First-principles data

Crystal & Space group & System & Theory & Result \\
\hline
CsYS$_{2}$O$_{8}$ & P$\bar{3}$m1, no. 164 & - & EV93 & average high-frequency dielectric constant 2.354; static refractive index n(0) averaged over directions 1.534; n$_{e}$ − n$_{o}$ -0.022 \\
SiSSe & Ibam, no. 72 & randomly mixed alloy & HSE06 & band gap from the valence band maximum to the conduction band edge near k = (0, 1, 0.17) 3.14 eV \\
Pb$_{5}$MgSe$_{3}$S$_{3}$ & P4/mmm, no. 123 & - & PBEsol & arithmetic mean of the Voigt and Reuss shear moduli 28.49 GPa; polycrystalline Young's modulus (Hill) 72.87 GPa; C$_{11}$ 97.03 GPa; C$_{12}$ 56.62 GPa; C$_{13}$ 14.76 GPa \\
LiTlIn$_{2}$I$_{4}$ & P2/m, no. 10 & - & HSE06 & computed E$_{g}$ 1.6 eV \\
Zn$_{4}$SeS$_{3}$ & P$\bar{4}$3m, no. 215 & free carriers (electrons) & r2SCAN+SOC & 600 K Seebeck coefficient when doped to 1e+18 carriers per cubic centimeter -370 μV/K; 600 K Seebeck coefficient when doped to 1e+19 carriers per cubic centimeter -184 μV/K; 600 K Seebeck coefficient when doped to 1e+20 carriers per cubic centimeter -58 μV/K \\
Rb$_{2}$PuI$_{2}$Cl$_{4}$ & C2/m, no. 12 & - & r2SCAN+rVV10 & heat of formation -2.0 eV per atom \\
Tl$_{3}$TcF$_{7}$ & Cm, no. 8 & - & r2SCAN+rVV10 & atomic volume 19 A^3/atom \\
Cs$_{2}$TiOF$_{4}$ & Cmcm, no. 63 & - & r2SCAN & atomic volume 21 A^3/atom \\